DFT results

[HSE06] Ag₃RbS₂ (P4̄m2, #115), at a pressure of 0.5 GPa: softest optical mode frequency at q = 0 (negative if unstable) = -73.51 cm^-1
[r²SCAN with spin–orbit coupling] ScPtP (Pnma), holes (remark: The undoped crystal's own electrons and holes change the coefficient by 10 μV/K or more up to 10²⁰ per cm³ at 300 K, up to 10²¹ at 600 K and up to 10²¹ at 900 K, and the second set's often at heavier doping and lower temperature too. Those values, of which some even have their sign reversed, hang on the overlap, and on giving electrons and holes the same relaxation time. r2SCAN can close a real gap. HSE06 gives these bands no gap): Seebeck coefficient at 900 K and a carrier concentration of 1e+18 cm⁻³ = -15 uV/K, Seebeck coefficient at 900 K and a carrier concentration of 1e+19 cm⁻³ = -14 uV/K, Seebeck coefficient at 900 K and a carrier concentration of 1e+20 cm⁻³ = -2 uV/K, Seebeck coefficient at 900 K and a carrier concentration of 1e+21 cm⁻³ = 64 uV/K
[r2SCAN] PdPt3Al4 (R3): formation energy = -1.08 eV/atom
[r2SCAN] Sc2Hf3TiN6 (C2/m): elastic stiffness constant C44 = 204 GPa, elastic stiffness constant C55 = 173 GPa, elastic stiffness constant C66 = 172 GPa, elastic stiffness constant C15 = 11.8 GPa, elastic stiffness constant C25 = -6.4 GPa, elastic stiffness constant C35 = -3.3 GPa